[r2SCAN + SOC] Fe5Pt6Ge (space group Immm, no. 71): total spin magnetisation (μ₀M_spin) = 1.23 T
[r²SCAN] Ga3P2As (space group Imm2): calculated lowest direct band-gap energy E_dir = 1.829 eV
[r2SCAN + SOC] C10H12IN3O6S (space group P21/m, no. 11): Eg (r2SCAN+SOC) = 2.32 eV
[r2SCAN+rVV10] CsIn3Cl8 (space group P-3m1): me* in the ab plane = 0.42 m0, me* along c = 1.0 m0
[PET-MAD-S 1.6 (machine-learned potential)] TaW2MoN4 (space group Amm2): wavenumber of the lowest-lying optical phonon at the Brillouin zone centre (negative if imaginary) = 70.17 cm^-1
[HSE] Hf3Si (space group I4/mmm): DOS near EF (about ±0.4 eV) = 0.510 states/eV per atom
[r²SCAN] CaNi3P2 (space group C2/m, no. 12): unscreened plasma energy of the conduction electrons = 3.11 eV, lowest principal unscreened plasma frequency = 2.62 eV, ħω of the lowest plasmon = 17.84 eV, plasmonic quality factor −ε1/ε2 at 633 nm = 0.18, solar absorptance at zero transmittance = 44 %, light transmittance τv of a 10 nm layer = 38 %
[r2SCAN+rVV10 with HSE06 band edges] C6H7NO2S (space group Pc, no. 7), hydrogen monovacancy (V(H)), site 2a at 0.93 0.14 0.53, in equilibrium with the phases into which the crystal would decompose: E_f(q = +1, EF = E_VBM) = 2.15 eV, E_f(q = 0, EF = E_VBM) = 2.25 eV, E_f(q = -1, EF = E_VBM) = 5.84 eV
[r2SCAN shifted to the HSE06 gap] ScNiAs (space group F-43m): static refractive index n(0) = 3.87, clamped-ion dielectric permittivity ε(∞) = 15.0, real part of the complex refractive index at 589 nm = 4.66, optical absorption edge at 1 μm⁻¹ (direct transitions only) = 1.63 eV, calculated onset energy in excess of the band gap Eg = 0.92 eV, optical absorption edge at 10 μm⁻¹ (direct transitions only) = 1.68 eV
[r²SCAN] ZrTiSn (space group I4/mmm, no. 139), recoil-free γ-ray resonance absorption by tin-119: Sn IS vs. CaSnO3 or SnO2 = 1.67 mm/s, quadrupole splitting ΔEQ of Sn = 0.12 mm/s, electric field gradient Vzz at Sn = -1.40 ×10²¹ V/m², Sn quadrupolar asymmetry parameter ηQ = 0.00
[r²SCAN] Ir2Si (211) surface (space group P4/nmm, no. 129): workfunction = 5.04 eV
[r²SCAN] CuGaCl4 (space group Pna21, no. 33): second-order elastic constant C11 = 20.1 GPa, second-order elastic constant C12 = 7.4 GPa, second-order elastic constant C13 = 3.7 GPa, second-order elastic constant C22 = 11.0 GPa, second-order elastic constant C23 = 3.7 GPa, second-order elastic constant C33 = 28.0 GPa
[r2SCAN+rVV10] C4H4ON2S (space group P-1, no. 2): electric field gradient Vzz at O = -13.8 ×10²¹ V/m², O quadrupolar asymmetry parameter ηQ = 0.43, magnitude of CQ(O) = 8.53 MHz, highest ν_NQR(O) = 2.48 MHz, electric field gradient Vzz at S = 21.0 ×10²¹ V/m², S quadrupolar asymmetry parameter ηQ = 0.61
[rev-vdW-DF2] LaAgSb2 (space group P4/nmm, no. 129): E_form = -0.76 eV atom⁻¹
[r²SCAN] Sr3GaRhO6 (space group R-3c, no. 167): ratio of bulk modulus to shear modulus = 1.89, speed of longitudinal sound waves = 5.96 km/s, shear-wave speed cs = 3.32 km/s, mean sound velocity vm = 3.70 km/s, characteristic Debye temperature Θ = 465 K, minimal lattice thermal conductivity (k_min) = 1.3 W m-1 K-1
[r2SCAN+rVV10] Sb4O5F2 (space group P21, no. 4): E_form = -1.68 eV atom⁻¹